DFT results

Within r2SCAN+U, Na2CuMgF6 (P21/c) is found to have a Cu 3d orbital occupancy per atom of 9.1, a Cu 3d-band center vs. VBM (occupied states) of -2.98 eV, a F 2p orbital occupancy per atom of 5.8 and a F 2p-band center vs. VBM (occupied states) of -2.85 eV.
Within r2SCAN+rVV10 with HSE06 band edges, FeRh(100) on a SrS(100) substrate (remark: this method failed a lab check: a barrier's change between two metals on one substrate) is found to have a φBn of 0.746 eV and a φBp of 2.67 eV.